Computed values

Within DFT-r2SCAN, Ba5Au2Ge2 (space group Cmce) is found to have a nearest-neighbour spacing d(Ge–Ge) of 2.60 Å, a closest Ba–Au contact distance of 3.37 Å and a closest Ba–Ge contact distance of 3.44 Å.